formula, space group, system, theory, result
zeta′-Au₅Sn, -, "Sn 3d core level, reference: white tin, in space group 141", r2SCAN, Fermi-referenced EB 485.29 eV; chemical shift of the core level 0.39 eV; core-level shift in the initial-state approximation 0.30 eV; BE shift due to core-hole screening 0.09 eV
Y₂TaPd₉, "P4/mmm, No. 123", "Ta 4f core level, reference: tantalum, in space group 229", r2SCAN, Fermi-referenced EB 24.10 eV; chemical shift of the core level 2.50 eV; core-level shift in the initial-state approximation 2.49 eV; BE shift due to core-hole screening 0.01 eV
D1a WNi₄, -, "Ni 2p core level, reference: NiAl, in space group 221", r2SCAN, Fermi-referenced EB 852.39 eV; chemical shift of the core level -0.41 eV; core-level shift in the initial-state approximation -0.09 eV; BE shift due to core-hole screening -0.31 eV
In₃Te₄, "R3̄m, No. 166", "In 3d core level, reference: indium, in space group 139", r2SCAN, Fermi-referenced EB 444.03 eV; chemical shift of the core level 0.13 eV; core-level shift in the initial-state approximation 0.09 eV; BE shift due to core-hole screening 0.03 eV
Ni₃Sn₄, "C2/m, No. 12", "Sn 3d core level, reference: white tin, in space group 141", r2SCAN, Fermi-referenced EB 484.90 eV; chemical shift of the core level 0.00 eV; core-level shift in the initial-state approximation -0.14 eV; BE shift due to core-hole screening 0.14 eV
Y₂Mo₃Ge₄, "Pnma, No. 62", "Ge 3d core level, reference: germanium, in space group 227", r2SCAN, Fermi-referenced EB 28.72 eV; chemical shift of the core level -0.64 eV; core-level shift in the initial-state approximation -0.39 eV; BE shift due to core-hole screening -0.25 eV
Ba2IrO4, I4/mmm, "O 1s core level, reference: IrO2, in space group 136", r2SCAN, Fermi-referenced EB 528.85 eV; chemical shift of the core level -1.15 eV; core-level shift in the initial-state approximation -1.50 eV; BE shift due to core-hole screening 0.35 eV
Nb₅Si₃, "I4/mcm, No. 140", Si 2p3/2 core level, HSE06, Fermi-referenced EB 98.98 eV
orthorhombic perovskite CaVO₃, -, "Ca 2p core level, reference: calcium, in space group 225", r2SCAN, Fermi-referenced EB 345.30 eV; chemical shift of the core level -0.90 eV; core-level shift in the initial-state approximation -2.73 eV; BE shift due to core-hole screening 1.83 eV